compound	symmetry	functional	unit cell volume [Å³]	number of atoms in the cell
C16H21N3	Cc	r2SCAN+rVV10	1384	160